DFT results

We ran r2SCAN+rVV10 on BiPtTe [P3m1, no. 156] and found that its states at Fermi level with spin-orbit coupling is 0.42 per eV per atom.

When Mg4TeSe3 [Pm-3m, no. 221] (+1% isotropic strain within the (111) plane) is calculated with PBEsol, the lowest optical phonon at the zone centre (negative if imaginary) is 50.81 cm⁻¹.

We ran r2SCAN+rVV10 on ThSe(100) on TaN(10-10) [P-6m2] and found that its work of separation is 1.73 J/m², its shortest distance across is 2.33 Å and its contact potential is -2.65 eV.

We ran r²SCAN on Sc6MgTe2 [P-62m, no. 189] and found that its interband ε2 (3 eV) is 8.5 and its interband ε2 (5 eV) is 9.7.

When VMn2Co [P4/mmm, no. 123] is calculated with r²SCAN, the absorption of a small sphere in water (400 to 700 nm) is 8.4 μm²/μm³ and the absorption of a small sphere in water (700 to 1350 nm) is 5.5 μm²/μm³.

We ran HSE06 on Li5Ni7O12 [C2, no. 5] and found that its calculated least direct gap is 1.92 eV.

We ran r²SCAN on Ti4CBi2N [P-3m1, no. 164] and found that its absorption of a small sphere in water (400 to 700 nm) is 17 μm²/μm³ and its absorption of a small sphere in water (700 to 1350 nm) is 5.0 μm²/μm³.

When Na3Np2VSe6 [C2/m, no. 12] is calculated with r²SCAN, the band centre from the Fermi level (filled shells, Se 4p) is -2.83 eV.

We ran r2SCAN with HSE06 band edges on a S vacancy (V_S) in CuGaOS [P2_1/c, no. 14] (at the chemical potential limit most favorable to the defect) (remark: further charges may be stable) and found that its formation energy with Fermi level in mid gap is 1.53 eV.

When Cs2LiAsBr6 [Fm-3m] is calculated with HSE06, the calculated least direct gap is 3.46 eV and the calculated band gap with spin-orbit coupling is 2.96 eV.

We ran HSE06 on CsTbSnI6 [P312, no. 149] (remark: 4f levels left out) and found that its calculated band gap is 3.43 eV.

When VBO4 [I-4, no. 82] is calculated with PBEsol, the electronic permittivity is 3.53, the lowest optical vibration at Γ is 78 cm⁻¹, the highest vibration at Γ, with the longitudinal shift is 1133 cm⁻¹ and the width of negative permittivity between 770 and 1250 cm⁻¹ is 292 cm⁻¹.

We ran r²SCAN on InGaIrO6 [P-31c, no. 163] and found that its electron density of states mass is 8.2 m_e, its effective density of conduction states at 300 K is 5.9e+20 per cm³, its distance to the next conduction band of its spin is 0.00 eV, its hole mass is 2.6 m_e, its hole density of states mass is 3.9 m_e and its effective density of valence states at 300 K is 1.9e+20 per cm³.

We ran r²SCAN on La4O4Se3 [Amm2, no. 38] (T = 300 K) and found that its cubic forces at classical thermal displacements percent of harmonic is 16, its four phonon percent of heat carrying phonons scattering is 6 and its tunnelling percent of conductivity is 5.

When Na4Al3Ge3O12(NO2) [Cc, no. 9] (ISPIN = 1) is calculated with r²SCAN, the energy of formation is -2.20 eV per atom.

When Y4N2Te2Se [C2/m, no. 12] is calculated with HSE06 + SOC, the undoped Seebeck coefficient (best conducting, 600 K) is 219 μV/K, the undoped Seebeck coefficient (best conducting, 900 K) is 127 μV/K, the undoped Seebeck coefficient (second, 600 K) is 530 μV/K, the undoped Seebeck coefficient (second, 900 K) is 462 μV/K, the undoped Seebeck coefficient (third, 600 K) is 596 μV/K and the undoped Seebeck coefficient (third, 900 K) is 534 μV/K.